compound; theory; unit cell volume [Å³]; number of atoms in the cell
chalcopyrite CuTlSe₂; PET-OMat-S (machine-learned potential); 425.0; 16